{"formula": "Nb2VC3", "sg": "C2/m", "xc": "r2SCAN", "cell volume V [Å³]": 253.4, "number of formula units Z": 4}
{"formula": "rubidium strontium fluoride", "sg": "R-3", "xc": "r2SCAN", "cell volume V (hexagonal axes, 30 atoms) [Å³]": 651.6}
{"formula": "Al2B3N5", "sg": "C2", "xc": "PET-OMAD-S (machine-learned potential)", "cell volume V (20 atoms) [Å³]": 150.7, "volume per atom [Å³]": 7.532}
{"formula": "Tl3VSe4", "sg": "I-43m", "xc": "PBE", "cell volume V [Å³]": 494.1, "number of formula units Z": 2, "volume per atom [Å³]": 30.88}